A (110) slab of AgBS₂ (I4̄2d) (outermost layer S, subsurface AgB, from the bulk band edges) was studied in r2SCAN meta-GGA, where its surface ionization energy equals 5.69 eV.

Within HSE06 hybrid DFT, a (010) slab of ordered InAs₀.₂₅P₀.₇₅ (Amm2) (outermost layer In₂AsP, subsurface In₂P₂, from the bulk band edges) is found to have a surface ionization energy of 5.45 eV.

A (103) slab of Sr₂Ca₂P₂O (I4/mmm) (outermost layer a half layer of Sr₂Ca, subsurface P, from the bulk band edges) was studied in HSE06 hybrid DFT, where its surface ionization energy equals 2.21 eV.

Within HSE06 hybrid DFT, a (110) slab of stannite Cu₂MnSnSe₄ (outermost layer Cu₂Se₁.₅ (out of Cu₂Se₂), subsurface MnSnSe₂, from the bulk band edges) is found to have a surface ionization energy of 6.04 eV.

Within r2SCAN meta-GGA, a (110) slab of zinc blende ZnSe (F4̄3m) is found to have a surface ionization energy of 5.94 eV. In experiments on the (110) surface of ZnSe (F-43m), the surface ionisation energy is 6.82 eV ((110) face, photothreshold).

Within HSE06 hybrid DFT, a (100) slab of alpha-KHF₂ (outermost layer F, subsurface KH, from the bulk band edges) is found to have a surface ionization energy of 9.83 eV.

A (001) slab of Pb₃O(OH)₂I₂ (C2/m) (outermost layer I, subsurface Pb, from the bulk band edges) was studied in r2SCAN meta-GGA, where its surface ionization energy equals 6.41 eV.

Within HSE06 hybrid DFT, a (101) slab of YBi(AsO₄)₂ (I4̄m2) (outermost layer Bi, subsurface 2 O, from the bulk band edges) is found to have a surface ionization energy of 6.51 eV.

A (111) slab of LaY₇O₁₂ (I2₁2₁2₁) (outermost layer 2 O, subsurface 4 O, 2 O and 4 O, from the bulk band edges) was studied in HSE06 hybrid DFT, where its surface ionization energy equals 6.59 eV.

Within HSE06 hybrid DFT, the (331) surface of Rb2TiBr6 (Fm-3m) (ending in 2 Br (out of RbBr3) over RbBr (out of RbBr3) and Ti, from the bulk band edges) is found to have a surface ionization energy of 7.08 eV.

Within HSE06 hybrid DFT, a (011) slab of cotunnite-type BaF₂ (outermost layer F, subsurface F and Ba, from the bulk band edges) is found to have a surface ionization energy of 8.93 eV.

The (010) surface of Ca2MgSb2 (Cmc21) (ending in Ca over Sb, from the bulk band edges) was studied in r2SCAN+rVV10, where its surface ionization energy equals 3.50 eV.

Within r2SCAN meta-GGA, the (001) surface of HgSn2Ge4SiAs2 (I-4m2) is found to have a surface ionization energy of 4.31 eV.

Within r2SCAN meta-GGA, a (100) slab of Li₂MgCl₄ (Fd3̄m) is found to have a surface ionization energy of 8.18 eV.

Within r2SCAN+U, a (001) slab of Bi₄CoAl₇O₁₈ (P2) (outermost layer Bi (out of BiAl), subsurface 2 O, Al (out of BiAl), O, O and Al₂O, from the bulk band edges) is found to have a surface ionization energy of 5.70 eV.

Within r2SCAN meta-GGA, the (110) surface of ZnGaON (Pca21) (ending in GaN over ZnO, from the bulk band edges) is found to have a surface ionization energy of 6.12 eV.

Within r2SCAN meta-GGA, a (101) slab of TlIn₅S₆ (P2₁/m) is found to have a surface ionization energy of 5.60 eV.

A (100) slab of tetragonal CaTiO₃ perovskite was studied in r2SCAN meta-GGA, where its surface ionization energy equals 6.55 eV.

Within HSE06 hybrid DFT, a (101̄) slab of Y₂Bi₂O₇ (P2₁) (outermost layer O, subsurface Bi, from the bulk band edges) is found to have a surface ionization energy of 5.71 eV.

Within r2SCAN meta-GGA, a (110) slab of β-SiC is found to have a surface ionization energy of 5.66 eV. In experiments on SiC (cubic, F-43m), the surface ionisation energy is 7 eV (photoemission threshold).

The (010) surface of Ag2GeTe3 (Cc) (ending in Te over GeTe, from the bulk band edges) was studied in r2SCAN+rVV10, where its surface ionization energy equals 5.05 eV.

A (001) slab of BS₂ (P2₁/c) (outermost layer BS₂, subsurface BS₂, from the bulk band edges) was studied in r2SCAN+rVV10, where its surface ionization energy equals 6.11 eV.

A freestanding sheet of CdAt₂ (P3̄m1) (layer count 2) was studied in rev-vdW-DF2, where its surface ionization energy equals 5.89 eV.

A (110) slab of CrSnSbO₆ (P4₂nm) was studied in r2SCAN+U, where its surface ionization energy equals 6.58 eV.

Within r2SCAN meta-GGA, a (001) slab of Ca₅Cu₆O₁₂ (P2/c) (outermost layer Cu, subsurface O and Ca, from the bulk band edges) is found to have a surface ionization energy of 3.99 eV.

Within HSE06 hybrid DFT, the (11-20) surface of NaN3 (R-3m) (ending in NaN3 over NaN3, from the bulk band edges) is found to have a surface ionization energy of 6.05 eV.

A (101) slab of C₂₄H₁₈CuN₂O₈ (P1̄) (outermost layer NH (out of C₅O₂NH₄), subsurface C (out of C₃OH), H (out of OH₂) and C, from the bulk band edges) was studied in r2SCAN+rVV10, where its surface ionization energy equals 5.21 eV.

A (001) slab of ZnSn₂O₅ (Cmcm) (outermost layer O, subsurface SnO, from the bulk band edges) was studied in HSE06 hybrid DFT, where its surface ionization energy equals 7.54 eV.

Within r2SCAN meta-GGA, a (100) slab of anticotunnite Li₂O (outermost layer Li, subsurface Li and 2 O, from the bulk band edges) is found to have a surface ionization energy of 3.82 eV.

Within HSE06 hybrid DFT, a (010) slab of K₂CuP₄O₁₂ (Cc) (outermost layer 2 O, subsurface 2 P, from the bulk band edges) is found to have a surface ionization energy of 9.96 eV.

Within DFT (PBEsol), a (112̄0) slab of delafossite ScAgO₂ (8.0 Å thin film) is found to have a surface ionization energy of 4.74 eV.

Within HSE06 hybrid DFT, a (110) slab of Lu₂Ti₂O₇ (C2/m) (outermost layer O, subsurface O and Lu, from the bulk band edges) is found to have a surface ionization energy of 8.30 eV.